NiIn alloyed with Al at 1 of 12 In positions by DFT-r2SCAN -> excess volume relative to the pure elements -6.75 %, enthalpy of formation -0.2392 eV/atom, decomposition energy (compound minus competing phases) 0.0210 eV/atom
Au5Zn8 alloyed with Cu at 4 of 10 Au positions by DFT-r2SCAN -> excess volume relative to the pure elements -2.44 %, enthalpy of formation -0.184 eV/atom, decomposition energy (compound minus competing phases) -0.013 eV/atom
NiBi3 by DFT-r2SCAN -> excess volume relative to the pure elements -8.64 %, enthalpy of formation 10.00 kJ/mol, decomposition energy (compound minus competing phases) 10.0 kJ/mol, elastic modulus 25.3 GPa, bulk modulus B 22 GPa, elastic shear modulus 10 GPa
Cu3Sn by DFT-r2SCAN -> excess volume relative to the pure elements -9.40 %, enthalpy of formation -0.744 kJ/mol, decomposition energy (compound minus competing phases) 9.2 kJ/mol
Pd2Zn by DFT-r2SCAN -> excess volume relative to the pure elements -2.96 %, enthalpy of formation -141.60 kJ/mol, decomposition energy (compound minus competing phases) -25.32 kJ/mol, elastic modulus 145.400 GPa, bulk modulus B 165.1 GPa, elastic shear modulus 53.7 GPa
Au2Pb with 3 of 16 Au atoms replaced by Zn and 2 of 8 Pb atoms by Bi by DFT-r2SCAN -> excess volume relative to the pure elements -4.77 %, enthalpy of formation -0.0822 eV/atom, decomposition energy (compound minus competing phases) 0.026 eV/atom
PtBi2 with 3 of 8 Pt atoms replaced by Pd and 6 of 16 Bi atoms by In by DFT-r2SCAN (remark: it fails the test of stability) -> excess volume relative to the pure elements -5.24 %, enthalpy of formation -0.2903 eV/atom, decomposition energy (compound minus competing phases) 0.0888 eV/atom
Cu3Sn with 6 of 30 Cu atoms replaced by Pt and 3 of 10 Sn atoms by Al by DFT-r2SCAN -> excess volume relative to the pure elements -7.85 %, enthalpy of formation -0.214 eV/atom, decomposition energy (compound minus competing phases) 0.075 eV/atom
AuSn4 with 2 of 4 Au atoms replaced by Ni and 5 of 16 Sn atoms by Sb by DFT-r2SCAN (remark: it fails the test of stability) -> excess volume relative to the pure elements -2.85 %, enthalpy of formation -0.0539 eV/atom, decomposition energy (compound minus competing phases) 0.073 eV/atom
Pd5In3 alloyed with Cu at 4 of 20 Pd positions by DFT-r2SCAN -> excess volume relative to the pure elements -12.15 %, enthalpy of formation -0.4818 eV/atom, decomposition energy (compound minus competing phases) 0.0274 eV/atom
Cu3Sn with 15 of 30 Cu atoms replaced by Ag and 2 of 10 Sn atoms by Pb by DFT-r2SCAN (remark: it fails the test of stability) -> excess volume relative to the pure elements -5.67 %, enthalpy of formation 0.0470 eV/atom, decomposition energy (compound minus competing phases) 0.067 eV/atom
Pt7Zn12 by DFT-r2SCAN -> excess volume relative to the pure elements -0.80 %, enthalpy of formation -992.9 kJ/mol, decomposition energy (compound minus competing phases) -138.7 kJ/mol
Pd2In3 with 1 of 8 Pd atoms replaced by Zn and 1 of 12 In atoms by Al by DFT-r2SCAN -> excess volume relative to the pure elements -6.68 %, enthalpy of formation -0.502 eV/atom, decomposition energy (compound minus competing phases) 0.033 eV/atom
PdBi by DFT-r2SCAN -> excess volume relative to the pure elements -12.6 %, enthalpy of formation -59.0 kJ/mol, decomposition energy (compound minus competing phases) -14.8 kJ/mol, elastic modulus 72.0 GPa, bulk modulus B 99 GPa, elastic shear modulus 26 GPa
AuSn alloyed with Bi at 1 of 10 Sn positions by DFT-r2SCAN -> excess volume relative to the pure elements 1.28 %, enthalpy of formation -0.1736 eV/atom, decomposition energy (compound minus competing phases) -0.0001 eV/atom
AuSn with 1 of 10 Au atoms replaced by Cu and 2 of 10 Sn atoms by In by DFT-r2SCAN -> excess volume relative to the pure elements 1.06 %, enthalpy of formation -0.201 eV/atom, decomposition energy (compound minus competing phases) -0.00047 eV/atom